First-principles data

r²SCAN run on Mg₈CuZn₂ [C2/m, monoclinic] finished: ε″ (interband, 0.5 eV) = 99, ε″ (interband, 0.75 eV) = 45, ε″ (interband, 1 eV) = 42, ε″ (interband, 1.25 eV) = 60, ε″ (interband, 1.5 eV) = 45, ε″ (interband, 2 eV) = 20
r²SCAN run on Nb₆CoAs₂ [P6̄2m, hexagonal] finished: ε″ (interband, 3 eV) = 18, ε″ (interband, 5 eV) = 13
r²SCAN run on Sc₄GaTeSe₂ [P2/m, monoclinic] finished: ε″ (interband, 3 eV) = 6.6, ε″ (interband, 5 eV) = 8.3
r²SCAN run on YPd₄Au₃O₁₂ [Im3̄, cubic] finished: ε″ (interband, 0.5 eV) = 20, ε″ (interband, 0.75 eV) = 11, ε″ (interband, 1 eV) = 6.2, ε″ (interband, 1.25 eV) = 3.6, ε″ (interband, 1.5 eV) = 5.7, ε″ (interband, 2 eV) = 7.7
r2SCAN+rVV10 run on mitrofanovite Pt3Te4 [R-3m] finished: ε″ (interband, 3 eV) = 8.4, ε″ (interband, 5 eV) = 6.8
r²SCAN run on Y₂GaSi₂ [C2/m, monoclinic] finished: ε″ (interband, 0.5 eV) = 44, ε″ (interband, 0.75 eV) = 38, ε″ (interband, 1 eV) = 30, ε″ (interband, 1.25 eV) = 25, ε″ (interband, 1.5 eV) = 23, ε″ (interband, 2 eV) = 18
r²SCAN run on La₂Ag₂GeSi [P3m1, trigonal] finished: ε″ (interband, 3 eV) = 12, ε″ (interband, 5 eV) = 7.9
r2SCAN+rVV10 run on BaCuP [Cmcm, orthorhombic] finished: ε″ (interband, 3 eV) = 5.9, ε″ (interband, 5 eV) = 6.5
r²SCAN run on SrRu2Ga2C [P4/mmm] finished: ε″ (interband, 0.5 eV) = 11, ε″ (interband, 0.75 eV) = 28, ε″ (interband, 1 eV) = 36, ε″ (interband, 1.25 eV) = 32, ε″ (interband, 1.5 eV) = 22, ε″ (interband, 2 eV) = 17
r²SCAN run on NaTlN [C2/m, monoclinic] finished: ε″ (interband, 0.5 eV) = 57, ε″ (interband, 0.75 eV) = 29, ε″ (interband, 1 eV) = 26, ε″ (interband, 1.25 eV) = 25, ε″ (interband, 1.5 eV) = 20, ε″ (interband, 2 eV) = 10
r²SCAN run on TiRuPtCu [Pmmm, orthorhombic] finished: ε″ (interband, 0.5 eV) = 42, ε″ (interband, 0.75 eV) = 31, ε″ (interband, 1 eV) = 32, ε″ (interband, 1.25 eV) = 33, ε″ (interband, 1.5 eV) = 37, ε″ (interband, 2 eV) = 46
r²SCAN run on sudburyite (PdSb) [P63/mmc] finished: ε″ (interband, 3 eV) = 8.0, ε″ (interband, 5 eV) = 6.3